Calculated properties

crystal & space group & system & experiment & theory & remark & result \\
\hline
tetragonal ordered Hg0.5Zn0.5Te & P-4m2 & -1.5% equibiaxial strain in (001) & - & PBEsol & doubtful: the gap is so narrow that the bands may be crossed or inverted & calculated electronic band gap 0.05 eV \\
triclinic BaGa2SiS6 & P1 & - & - & r²SCAN & - & 5p orbital population per Ba atom (occupied states) 6.0; occupied Ba 5p band center relative to the valence band maximum -12.26 eV; 4s orbital population per Ga atom (occupied states) 1.0; occupied Ga 4s band center relative to the valence band maximum -7.25 eV; 4p orbital population per Ga atom (occupied states) 1.7; 3p orbital population per Si atom (occupied states) 2.2 \\
tetragonal CdS & I4/m & - & CdS (phase not stated): band gap = 2.4 eV (bulk macrocrystals) & HSE06 & - & calculated electronic band gap 2.32 eV \\
orthorhombic BaAg2TiS4 & I222 & - & - & r2SCAN with spin–orbit coupling & - & energy separation of the spin-split valence bands 0.00 meV; k-linear spin-splitting coefficient of the valence band 0.14 eV Å; conduction-electron spin splitting 0.00 meV; spin-splitting coefficient αCB 0.09 eV Å \\